DFT results

Within r2SCAN shifted to the HSE06 gap, H₄NO₇P₂Yb (P2₁/c, monoclinic) is found to have a threshold energy for direct absorption of 1 per micrometer of 4.96 eV, a computed absorption threshold measured from the band-gap energy of 0.01 eV, a threshold energy for direct absorption of 10 per micrometer of 11.26 eV, a direct absorption coefficient at 589 nm of 0.00 per μm and an ideal PCE at 0.5 μm absorber thickness (direct transitions only) of 0.0 %.
Within r2SCAN+rVV10, TlAgSnBr6 (P-31c) is found to have an average atomic basin volume of thallium from Bader analysis of 32.2 Å³, an average atomic basin volume of silver from Bader analysis of 20.2 Å³, an average atomic basin volume of tin from Bader analysis of 14.9 Å³ and an average atomic basin volume of bromine from Bader analysis of 37.8 Å³.
Within r2SCAN+U, AgCr₄Cu₃O₁₂ (Im3̄, cubic) is found to have a main component Vzz of the EFG tensor at Ag of 1.17 ×10²¹ V/m², an EFG asymmetry parameter η at the Ag site of 0.89, a main component Vzz of the EFG tensor at Cu of -13.3 ×10²¹ V/m², an EFG asymmetry parameter η at the Cu site of 0.13, a size of the Cu NMR quadrupolar coupling CQ of 70.9 MHz and a Cu NQR frequency ν_NQR (highest line) of 35.5 MHz.
Within DD-RSH-CAM, N_Te in stannite CdCu₂GeTe₄ is found to have a (0/−1) level relative to the valence band maximum of 0.04 eV and a (0/−1) level's depth below the conduction band minimum of 0.77 eV.
RaAm(CO3)2F (R-3m) was studied in HSE06, where its computed band gap equals 3.22 eV.
SrNiSO6 (P312) (+1% biaxial strain in the (0001) plane, other dimensions held) was studied in Hartree-Fock, where its computed smallest valence-to-conduction band gap at the same k-point equals 11.32 eV.
C11H17Br2N3Zn (P-1) was studied in r2SCAN+rVV10, where its electron effective mass equals 11.00 m0.
Within r2SCAN+rVV10 shifted to the HSE06 gap, SbSiTe₃ (R3̄, rhombohedral) is found to have a computed absorption threshold measured from the band-gap energy of 0.27 eV, a threshold energy for direct absorption of 10 per micrometer of 1.52 eV, a direct absorption coefficient at 589 nm of 38 per μm and an ideal PCE at 0.5 μm absorber thickness (direct transitions only) of 25.1 %.